First-principles data

Q: What does r2SCAN give for the (111) Cr3GaC surface in Pm-3m, no. 221 (outermost layer C, subsurface Cr3Ga and, on the other side, outermost layer Cr3Ga, subsurface C)?
A: The average surface energy of the two slab faces is 2.18 J/m² and the isotropic part of the mean tensile surface stress is 0.0 N/m.

Q: What does r2SCAN give for CsCu2Se2 in I4/mmm, no. 139?
A: The plasma energy (minimum over polarisation directions) is 1.04 eV, the median-to-maximum ratio of the plasma frequencies along the three principal axes is 1, the total solar absorptance of a smooth, flat surface is 72 %, the visible light transmission (VLT) at 200 nm film thickness is 8 %, the −Re(ε)/Im(ε) at a wavelength of 555 nm is 0.00 and the optical reflectance for 555 nm light is 24 %.

Q: What does r2SCAN give for Mg2AgZn16 in R3m, no. 160?
A: The bandwidth of hyperbolic dispersion is 0.00 eV and the ⟨ε2^inter⟩ (800–2500 nm) is 70.

Q: What does HSE06 with spin–orbit coupling give for AgGaTeS in Cc, no. 9?
A: The intrinsic conductivity per unit relaxation time (σ/τ) at T = 900 K is 0.00021 ×10¹⁸ per Ω m s.

Q: What does r2SCAN give for Sr3NiC4 in C2/m, no. 12?
A: The plasma frequency is 2.61 eV, the vF,rms is 3.62 ×10⁵ m/s, the interconnect figure of merit ρλ is 28.4 ×10⁻¹⁶ Ω m², the ħω_p,min is 1.87 eV, the largest principal plasma frequency is 2.96 eV and the ρλ product along the best axis is 20.8 ×10⁻¹⁶ Ω m².

Q: What does r2SCAN give for CaB4O6F2 in P-1, no. 2 (absolute temperature 300 K)?
A: The third-order anharmonic force in classically sampled thermal configurations as a percent of the harmonic force is 12.

Q: What does r2SCAN+rVV10 give for hexagonal YSF(0001) covered by cubic FeCo(110)?
A: The closest atomic contact across the interface is 2.00 angstrom and the dipole-induced potential shift at the interface is -0.15 eV.

Task: estimate the r2SCAN result for Co3Ni4 in I4/mmm, no. 139.
Answer: rms vibrational amplitude of cobalt along a single axis at T = 298 K 0.064 angstrom and rms vibrational amplitude of nickel along a single axis at T = 298 K 0.062 angstrom